Calculated properties

Within HSE06, the Hf2TiGa2(100) surface in P4/mbm (6.9 Å thin film) is found to have a DOS near E_F (about ±0.2 eV) of 0.434 states/eV per atom, an electron spin polarization in an energy window around E_F of -18.87 % and a highest spin moment of any atom of 1.237 Bohr magnetons.
MoIr in P4/mmm was studied in AM05, where its DOS near E_F (about ±0.2 eV) equals 0.516 states/eV per atom and its average band velocity magnitude at E_F equals 7.320 10⁵ m/s.
Within PBEsol, the Ir2Cu3(10-11) surface in R-3m (9.2 Å thin film) is found to have a DOS near E_F (about ±0.2 eV) of 0.857 states/eV per atom.
Within HSE06, ScNbCr4 in F-43m is found to have a DOS near E_F (about ±0.2 eV) of 0.339 states/eV per atom, a Voigt–Reuss–Hill shear modulus of 66.00 GPa, a Young's modulus E in the Hill approximation of 179.7 GPa, a stiffness matrix element C11 of 275.9 GPa, a stiffness matrix element C12 of 186.5 GPa and a stiffness matrix element C44 of 85.73 GPa.
Within r2SCAN, GdC2 in C2/m is found to have a DOS near E_F (about ±0.2 eV) of 0.088 states/eV per atom, an electron spin polarization in an energy window around E_F of 25.81 %, a Voigt–Reuss–Hill shear modulus of 50.46 GPa, a Young's modulus E in the Hill approximation of 131.7 GPa, a highest spin moment of any atom of 6.960 Bohr magnetons and a Poisson's ratio (Voigt–Reuss–Hill average) of 0.305.
Within r2SCAN+SOC, PdF3 in R-3c is found to have a DOS near E_F (about ±0.2 eV) of 0.561 states/eV per atom.
CaCd in Pnma was studied in rVV10, where its DOS near E_F (about ±0.2 eV) equals 0.860 states/eV per atom.
monteponite (CdO) (+1.6% isotropic strain within the (001) plane) was studied in r2SCAN+D4, where its DOS near E_F (about ±0.2 eV) equals 0.057 states/eV per atom.
Within SCAN+rVV10, Zr2N2Te in P-3m1 is found to have a DOS near E_F (about ±0.2 eV) of 0.112 states/eV per atom.
Within HSE06, BaCu2O3 in Cmmm (+0.5% isotropic strain within the (001) plane) is found to have a DOS near E_F (about ±0.2 eV) of 0.185 states/eV per atom.
Within rMS-RPBEl, kotulskite (PdTe) in P63/mmc is found to have a DOS near E_F (about ±0.2 eV) of 0.503 states/eV per atom, an average band velocity magnitude at E_F of 6.006 10⁵ m/s, a direction-averaged Drude plasma frequency of 5.980 eV, a free-carrier plasma energy in the ab plane of 5.456 eV, a free-carrier plasma energy in the c direction of 6.910 eV and a direction-averaged ρλ of 9.392 10⁻¹⁶ Ω m².
Within PBEsol, MgY3C in Pm-3m (same cell size and shape as MgY3O) is found to have a DOS near E_F (about ±0.2 eV) of 1.298 states/eV per atom.
MgPd5 in Cmmm (-1.2% biaxial strain in the (001) plane) was studied in HISS, where its DOS near E_F (about ±0.2 eV) equals 0.495 states/eV per atom, its strain energy per atom equals 1.340 meV atom⁻¹ and its ⟨σ_∥⟩ (tension positive) equals -1.143 GPa.
Ni2CuAl4 in R3m was studied in PBEsol, where its DOS near E_F (about ±0.2 eV) equals 0.451 states/eV per atom.
The (110) surface of Cr4Rh4Ni5 in I4/m (13.0 Å film) was studied in r2SCAN+rVV10, where its DOS near E_F (about ±0.2 eV) equals 1.016 states/eV per atom, its electron spin polarization in an energy window around E_F equals 42.42 % and its highest spin moment of any atom equals 3.200 Bohr magnetons.
the V2WMo2(0001) surface in R-3m (17.7 Å thin film) was studied in PBEsol, where its DOS near E_F (about ±0.2 eV) equals 0.757 states/eV per atom.